First-principles data

Task: estimate the PBE result for geikielite (MgTiO3) (space group R-3).
Answer: unit-cell volume (hexagonal axes, Z = 6) 316.1 Å³ and volume per atom 10.54 Å³

Q: What does PBE give for Ag₂Sn (space group Fm3̄m)?
A: The unit cell volume is 280.4 Å³ and the number of atoms in the cell is 12.